r2SCAN run on YAg₂Zn (space group Cmcm) finished: E above hull = 86 meV/atom, cohesive energy per atom = 3.08 eV atom⁻¹, DOS at E_F = 0.61 per eV per atom, unenhanced Sommerfeld coefficient γ = 5.76 mJ/(mol K²), crystallographic density D_x = 7.58 g cm⁻³
r2SCAN run on ordered Pd₃Sn₀.₇₅Si₀.₂₅ (space group P4/mmm) finished: E above hull = 60 meV/atom, cohesive energy per atom = 4.45 eV atom⁻¹, DOS at E_F = 0.23 per eV per atom, unenhanced Sommerfeld coefficient γ = 2.20 mJ/(mol K²), crystallographic density D_x = 11.08 g cm⁻³, DFT+SOC formation energy = -0.463 eV atom⁻¹
r2SCAN run on Ta₂Pt₉In (space group P4/mmm) finished: E above hull = 53 meV/atom, cohesive energy per atom = 6.43 eV atom⁻¹, DOS at E_F = 0.57 per eV per atom, unenhanced Sommerfeld coefficient γ = 16.2 mJ/(mol K²), crystallographic density D_x = 19.49 g cm⁻³, DFT+SOC formation energy = -0.621 eV atom⁻¹
r2SCAN run on Pd₈SiSb₂ (space group C2/m) finished: E above hull = 38 meV/atom, cohesive energy per atom = 4.34 eV atom⁻¹, DOS at E_F = 0.29 per eV per atom, unenhanced Sommerfeld coefficient γ = 7.4 mJ/(mol K²), crystallographic density D_x = 10.51 g cm⁻³, DFT+SOC formation energy = -0.465 eV atom⁻¹
r2SCAN run on Y₃HfRh₄ (space group P4/mmm) finished: E above hull = 6 meV/atom, cohesive energy per atom = 5.95 eV atom⁻¹, DOS at E_F = 0.51 per eV per atom, unenhanced Sommerfeld coefficient γ = 9.60 mJ/(mol K²), crystallographic density D_x = 9.23 g cm⁻³, DFT+SOC formation energy = -0.886 eV atom⁻¹
r2SCAN run on LaAgAl₄ (space group C2/m) finished: E above hull = 87 meV/atom, cohesive energy per atom = 3.83 eV atom⁻¹, DOS at E_F = 0.32 per eV per atom, unenhanced Sommerfeld coefficient γ = 4.50 mJ/(mol K²), crystallographic density D_x = 4.80 g cm⁻³
r2SCAN run on Sc₃Ru₃SiAs₂ (space group P6̄2m) finished: E above hull = 0.0 meV/atom, cohesive energy per atom = 5.74 eV atom⁻¹, DOS at E_F = 0.26 per eV per atom, unenhanced Sommerfeld coefficient γ = 5.49 mJ/(mol K²), crystallographic density D_x = 7.18 g cm⁻³
r2SCAN run on Pd₃Au₂In₄ (space group C2/m) finished: E above hull = 66 meV/atom, cohesive energy per atom = 3.58 eV atom⁻¹, DOS at E_F = 0.28 per eV per atom, unenhanced Sommerfeld coefficient γ = 6.03 mJ/(mol K²), crystallographic density D_x = 11.56 g cm⁻³, DFT+SOC formation energy = -0.391 eV atom⁻¹
r2SCAN run on VAu₃ (space group P4/mmm) finished: E above hull = 0.0 meV/atom, cohesive energy per atom = 3.87 eV atom⁻¹, DOS at E_F = 0.37 per eV per atom, unenhanced Sommerfeld coefficient γ = 3.52 mJ/(mol K²), crystallographic density D_x = 15.82 g cm⁻³, DFT+SOC formation energy = -0.145 eV atom⁻¹
r2SCAN run on Y₄ZnC₂Bi (space group P6̄m2) finished: E above hull = 91 meV/atom, cohesive energy per atom = 4.96 eV atom⁻¹, DOS at E_F = 0.27 per eV per atom, unenhanced Sommerfeld coefficient γ = 5.12 mJ/(mol K²), crystallographic density D_x = 6.18 g cm⁻³, DFT+SOC formation energy = -0.523 eV atom⁻¹
r2SCAN run on Ca₂Pd₃ (space group Immm) finished: E above hull = 7 meV/atom, cohesive energy per atom = 3.98 eV atom⁻¹, DOS at E_F = 0.31 per eV per atom, unenhanced Sommerfeld coefficient γ = 3.65 mJ/(mol K²), crystallographic density D_x = 6.33 g cm⁻³
r2SCAN run on quadruple perovskite SrCu₃Fe₄O₁₂ (space group Im3̄) finished: E above hull = 11 meV/atom, cohesive energy per atom = 4.76 eV atom⁻¹, DOS at E_F = 0.14 per eV per atom, unenhanced Sommerfeld coefficient γ = 6.6 mJ/(mol K²), crystallographic density D_x = 5.97 g cm⁻³
r2SCAN run on V5TcSi2 (space group P-4m2) finished: E above hull = 0.0 meV/atom, cohesive energy per atom = 5.49 eV atom⁻¹, DOS at E_F = 0.45 per eV per atom, unenhanced Sommerfeld coefficient γ = 8.56 mJ/(mol K²), crystallographic density D_x = 6.63 g cm⁻³
r2SCAN+rVV10 run on SrRhBi (space group P2₁/m) finished: E above hull = 108 meV/atom, cohesive energy per atom = 4.02 eV atom⁻¹, DOS at E_F = 0.43 per eV per atom, unenhanced Sommerfeld coefficient γ = 3.00 mJ/(mol K²), crystallographic density D_x = 7.51 g cm⁻³, DFT+SOC formation energy = -0.557 eV atom⁻¹
r2SCAN run on TaRh₂ (space group C2/m) finished: E above hull = 29 meV/atom, cohesive energy per atom = 6.88 eV atom⁻¹, DOS at E_F = 0.64 per eV per atom, unenhanced Sommerfeld coefficient γ = 4.50 mJ/(mol K²), crystallographic density D_x = 14.27 g cm⁻³, DFT+SOC formation energy = -0.608 eV atom⁻¹
r2SCAN run on Mg₃AgZn₂ (space group Cmmm) finished: E above hull = 44 meV/atom, cohesive energy per atom = 1.94 eV atom⁻¹, DOS at E_F = 0.27 per eV per atom, unenhanced Sommerfeld coefficient γ = 3.90 mJ/(mol K²), crystallographic density D_x = 4.91 g cm⁻³
r2SCAN run on Hf₃TaZn₂ (space group P4/mmm) finished: E above hull = 59 meV/atom, cohesive energy per atom = 5.12 eV atom⁻¹, DOS at E_F = 0.72 per eV per atom, unenhanced Sommerfeld coefficient γ = 10.14 mJ/(mol K²), crystallographic density D_x = 12.57 g cm⁻³, DFT+SOC formation energy = -0.127 eV atom⁻¹
r2SCAN run on CaIr₄As₁₂ (space group Im3̄) finished: E above hull = 76 meV/atom, cohesive energy per atom = 4.35 eV atom⁻¹, DOS at E_F = 0.29 per eV per atom, unenhanced Sommerfeld coefficient γ = 11.6 mJ/(mol K²), crystallographic density D_x = 8.92 g cm⁻³, DFT+SOC formation energy = -0.518 eV atom⁻¹
r2SCAN run on Hf₂Mn₃Ge (space group P6₃/mmc) finished: E above hull = 50 meV/atom, cohesive energy per atom = 4.74 eV atom⁻¹, DOS at E_F = 0.47 per eV per atom, unenhanced Sommerfeld coefficient γ = 6.60 mJ/(mol K²), crystallographic density D_x = 10.23 g cm⁻³, DFT+SOC formation energy = -0.364 eV atom⁻¹
r2SCAN run on La₆Ni₃Cu (space group P2₁/m) finished: E above hull = 55 meV/atom, cohesive energy per atom = 4.30 eV atom⁻¹, DOS at E_F = 0.92 per eV per atom, unenhanced Sommerfeld coefficient γ = 21.7 mJ/(mol K²), crystallographic density D_x = 6.39 g cm⁻³
r2SCAN run on Mg4In2Ga5 (space group P2/m) finished: E above hull = 66 meV/atom, cohesive energy per atom = 2.43 eV atom⁻¹, DOS at E_F = 0.36 per eV per atom, unenhanced Sommerfeld coefficient γ = 9.5 mJ/(mol K²), crystallographic density D_x = 5.11 g cm⁻³
r2SCAN run on Ti₂TaW (space group Imma) finished: E above hull = 106 meV/atom, cohesive energy per atom = 6.27 eV atom⁻¹, DOS at E_F = 1.29 per eV per atom, unenhanced Sommerfeld coefficient γ = 12.16 mJ/(mol K²), crystallographic density D_x = 11.23 g cm⁻³, DFT+SOC formation energy = 0.057 eV atom⁻¹
r2SCAN run on L10 NiPd (space group P4/mmm) finished: E above hull = 50 meV/atom, cohesive energy per atom = 4.34 eV atom⁻¹, DOS at E_F = 1.29 per eV per atom, unenhanced Sommerfeld coefficient γ = 6.10 mJ/(mol K²), crystallographic density D_x = 10.63 g cm⁻³
r2SCAN run on Mg3Cu2Zn7 (space group R-3m) finished: E above hull = 33 meV/atom, cohesive energy per atom = 2.07 eV atom⁻¹, DOS at E_F = 0.19 per eV per atom, unenhanced Sommerfeld coefficient γ = 5.4 mJ/(mol K²), crystallographic density D_x = 5.93 g cm⁻³